{"compound": "SiGe", "space_group": "#51", "method": "PET-OMat-S (machine-learned potential)", "volume of the conventional unit cell (4 atoms) [Å³]": 87.79}
{"compound": "CrMnCdS4", "space_group": "#74", "method": "DFT-r2SCAN", "volume of the conventional unit cell [Å³]": 554.1, "number of atoms in the cell": 28}
{"compound": "pyrite-type osmium(IV) sulfide", "method": "DFT-HSE06", "volume of the conventional unit cell [Å³]": 176.0, "number of atoms in the cell": 12}
{"compound": "Cr5B3", "space_group": "#140", "method": "DFT-r2SCAN", "volume of the conventional unit cell [Å³]": 288.6, "number of atoms in the cell": 32}
{"compound": "HfTiZr2S8", "space_group": "#164", "method": "r2SCAN+rVV10", "volume of the conventional unit cell [Å³]": 261.7, "number of formula units Z": 1}
{"compound": "CuRh4Sc5", "space_group": "#123", "method": "MACE-MPA-0 (machine-learned potential)", "volume of the conventional unit cell (10 atoms) [Å³]": 169.0}
{"compound": "C22H24CoN4O8", "space_group": "P-1", "method": "r2SCAN+rVV10", "volume of the conventional unit cell [Å³]": 544.6, "number of atoms in the cell": 59}
{"compound": "elpasolite caesium silver bismuth chloride", "method": "vdW-DF2", "volume of the conventional unit cell (Z = 4) [Å³]": 1370}
{"compound": "L11 CuNi", "method": "EAM (force field)", "volume of the conventional unit cell (hexagonal axes) [Å³]": 68.44, "number of atoms in the cell": 6}
{"compound": "TiZr3N2", "space_group": "#38", "method": "DFT-r2SCAN", "volume of the conventional unit cell [Å³]": 181.9, "number of atoms in the cell": 12}
{"compound": "bcc lanthanum metal", "method": "DFT-r2SCAN", "volume of the conventional unit cell (2 atoms) [Å³]": 77.10}
{"compound": "In7Ni3Na2", "space_group": "#164", "method": "DFT-r2SCAN", "volume of the conventional unit cell [Å³]": 261.2, "number of formula units Z": 1, "volume per atom [Å³]": 21.77}